Computed values

Formula & Space group & Functional & Result \\
\hline
Sc2V3O8 & C2/m & DFT-r2SCAN & unit cell volume (26 atoms) 281.3 Å³ \\
cubic potassium tin trichloride & P213 & r2SCAN+rVV10 & cell volume 666.6 Å³; number of atoms in the cell 20 \\
monoclinic Ba2Ca2Li3MgZn4 & Pm & DFT-PBE & unit cell volume (12 atoms) 308.3 Å³ \\
CsKHgTe & P4222 & DFT-HSE06 & unit-cell volume 668.9 Å³; number of formula units Z 4 \\
tetragonal NiCo2GeSi2 & P4mm & HISS & unit cell volume 66.00 Å³; number of atoms in the cell 6 \\
monoclinic PbWO4I & C2/m & r2SCAN+rVV10 & volume of the unit cell (Z = 4) 588.8 Å³ \\
tetragonal lead cadmium sulfide Pb3CdS4 & I4/mmm & MACE-MPA-0 (machine-learned potential) & unit cell volume (32 atoms) 823.4 Å³ \\
B3 magnesium telluride & - & DFT-PBEsol & volume of the unit cell (Z = 4) 267.2 Å³ \\
Na6AuCuO4 & Cmmm & MACE-MPA-0 (machine-learned potential) & cell volume (48 atoms) 860.8 Å³ \\
LaYGaSi & F-43m & r2SCAN+D3(BJ) & cell volume 380.8 Å³; number of atoms in the cell 16 \\
tetragonal Ti-Ni-In compound TiNi3In2 & P4/mmm & DFT (LDA) & volume of the conventional unit cell 83.48 Å³; number of formula units Z 1 \\
rocksalt silver monobromide & - & revPBE+D3(BJ) & volume of the conventional unit cell (8 atoms) 185.1 Å³ \\
GeSnS3Se & P3m1 & r2SCAN+rVV10 & conventional cell volume 133.1 Å³; number of formula units Z 1 \\
orthorhombic yttrium lutetium copper carbide YLu3Cu4C4 & Fmm2 & r2SCAN+D3(BJ) & conventional cell volume (Z = 4) 711.6 Å³ \\
orthorhombic Ti-W compound Ti2W5 & Fmmm & DFT-PBEsol & volume of the conventional unit cell (28 atoms) 439.0 Å³; volume per atom 15.68 Å³ \\
perovskite YGaO3 & Pnma & DFT-PBEsol & volume of the unit cell (20 atoms) 218.5 Å³ \\